Calculated properties

When KAg2ZnF5 in Immm is calculated with r2SCAN meta-GGA, the energy above the convex hull is 51 meV per atom, the atomization energy per atom is 3.42 eV atom⁻¹ and the volumetric mass density is 5.21 g/cc.